Computed values

Rb3ScS3 in No. 12; r2SCAN+rVV10; mean atoms-in-molecules (AIM) charge on Rb 0.81 e; mean atoms-in-molecules (AIM) charge on Sc 1.78 e; mean atoms-in-molecules (AIM) charge on S -1.40 e
In12GaSn3 in No. 123, neutral Sn vacancy (site 2 of 2), 32-atom cell, from the pure elements; r2SCAN; ΔE_f -0.11 eV
Ca2Ge7O16 in No. 117; HSE06; formation energy per atom -2.00 eV atom⁻¹
K3Pd2H4 in Cmcm; r2SCAN; 4d-projected local density of states at the Fermi level per eV per palladium atom 0.11; 1s-projected local density of states at the Fermi level per eV per hydrogen atom 0.075